Calculations on Cd2Zn2PS2Br [P2221] with r2SCANh yield a unit cell volume of 385.0 Å³ and a number of formula units Z of 2.

With HSE12s+SOC, we obtain for orthorhombic Pb₄SnS₃Se₂ [Imm2, no. 44] a unit cell volume of 539.2 Å³, a number of formula units Z of 2 and a volume per atom of 26.96 Å³.

Calculations on Fe2Pd6CuAg [Cm] with EAM (force field) yield a unit cell volume (20 atoms) of 282.5 Å³.

Calculations on Mn2Ir3Ge [P63/mmc] with HSE12s (remark: not the ground state) yield a unit cell volume (Z = 2) of 188.0 Å³.

With SevenNet-l3i5 (machine-learned potential), we obtain for trigonal SrCo₂P₂ [P3₂21, no. 154] a unit cell volume (Z = 3) of 242.5 Å³ and a volume per atom of 16.16 Å³.

Calculations on rhombohedral BiI3 [R-3] with B3LYP (remark: it relaxed far from the starting structure) yield a unit cell volume (hexagonal axes) of 1920 Å³ and a number of atoms in the cell of 24.

With PET-OMat-S (machine-learned potential), we obtain for tetragonal WNb₃ [P4/mmm, no. 123] a unit cell volume of 70.56 Å³ and a number of formula units Z of 1.

With r2SCAN, we obtain for Rb2Na3Br5 [C2/m] a unit cell volume (20 atoms) of 653.2 Å³.

With PBEsol, we obtain for cubic KYSn₂O₆ [Fm3̄m, no. 225] a unit cell volume (40 atoms) of 518.1 Å³.

Calculations on trigonal CdZnSSe [P3m1, no. 156] with PBEsol yield a unit cell volume of 94.32 Å³, a number of atoms in the cell of 4 and a volume per atom of 23.58 Å³.

With r2SCAN, we obtain for cubic ZrNH [F4̄3m, no. 216] a unit cell volume (Z = 4) of 125.5 Å³.

Calculations on tetragonal Fe₇Si [I4/mmm, no. 139] with PBEsol yield a unit cell volume of 171.8 Å³ and a number of atoms in the cell of 16.

Calculations on orthorhombic SnSi₄Ge₅ [Imm2, no. 44] with PET-OMat-S (machine-learned potential) yield a unit cell volume of 465.9 Å³, a number of formula units Z of 2 and a volume per atom of 23.29 Å³.

Calculations on monoclinic Cd₂Sb₂O₄IBr [Pm, no. 6] with r2SCAN+rVV10 yield a unit cell volume (10 atoms) of 198.0 Å³.

With PBE, we obtain for defect chalcopyrite MgGa₂Se₄ a unit cell volume (14 atoms) of 369.9 Å³ and a volume per atom of 26.42 Å³.

With PET-MAD-S 1.6 (machine-learned potential), we obtain for orthorhombic PbCaZnS₃ [Cmcm, no. 63] a unit cell volume (24 atoms) of 562.7 Å³ and a volume per atom of 23.45 Å³.

Calculations on monoclinic Pb₂As₂O₇ [C2/m, no. 12] with r2SCAN yield a unit cell volume (22 atoms) of 363.4 Å³.

With PET-MAD-S 1.6 (machine-learned potential), we obtain for trigonal LaAlInN₃ [P3m1, no. 156] a unit cell volume (6 atoms) of 77.01 Å³.

With r2SCAN, we obtain for orthorhombic Ce₂RhN₃ [Immm, no. 71] a unit cell volume of 166.4 Å³ and a number of atoms in the cell of 12.

With r2SCAN+SOC, we obtain for tetragonal Sc₄CAs₂ [I4/mmm, no. 139] a unit cell volume of 261.3 Å³ and a number of formula units Z of 2.

With HSEsol, we obtain for cubic Ta₆SnAu [Pm3̄, no. 200] a unit cell volume (8 atoms) of 141.6 Å³.

With LDA, we obtain for tetragonal LiCd₂AlSe₄ [I4̄, no. 82] a unit cell volume of 389.1 Å³ and a number of atoms in the cell of 16.

Calculations on rhombohedral InAlSb₂ [R3m, no. 160] with LDA yield a unit cell volume (hexagonal axes) of 373.6 Å³ and a number of formula units Z of 3.

Calculations on tetragonal ZnMoO₄ [I4₁/a, no. 88] with r2SCAN yield a unit cell volume of 269.8 Å³ and a number of atoms in the cell of 24.